With r2SCAN meta-GGA, we obtain for rhombohedral Ag₃Cl₈Na₃Zn (R-3m, No. 166) a splitting of the top two valence bands of 0.00 eV. With r2SCAN+rVV10, we obtain for Ca2CdSbP (Cmc21) a splitting of the top two valence bands of 0.15 eV. With r2SCAN+rVV10, we obtain for rhombohedral K₄La₃S₈Y (R-3m, No. 166) a splitting of the top two valence bands of 0.00 eV. With r2SCAN meta-GGA, we obtain for cubic O₆Ra₂TiZr (Fm-3m, No. 225) a splitting of the top two valence bands of 0.00 eV. With r2SCAN meta-GGA, we obtain for rhombohedral O₆Rb₂TeTi (R3, No. 146) a splitting of the top two valence bands of 0.14 eV. With r2SCAN meta-GGA, we obtain for Zn2PdO4 (P4122) a splitting of the top two valence bands of 0.00 eV. Calculations on monoclinic Se₃Y₂ (P2₁/m, No. 11) with r2SCAN+rVV10 yield a splitting of the top two valence bands of 0.09 eV. Calculations on orthorhombic Br₃CuRb₂ (Pnma, No. 62) with r2SCAN+rVV10 yield a splitting of the top two valence bands of 0.00 eV. With r2SCAN+rVV10, we obtain for monoclinic HfPbSe₄Tl₂ (C2/c, No. 15) a splitting of the top two valence bands of 0.81 eV. Calculations on triclinic C₃₆H₁₆N₄O₂ (P-1, No. 2) with r2SCAN+rVV10 yield a splitting of the top two valence bands of 0.51 eV. Calculations on rhombohedral Cl₈Ga₂NaTl (R-3, No. 148) with r2SCAN+rVV10 yield a splitting of the top two valence bands of 0.00 eV. Calculations on monoclinic Ca₂Cs₃PaTe₆ (C2/m, No. 12) with r2SCAN+rVV10 yield a splitting of the top two valence bands of 0.00 eV.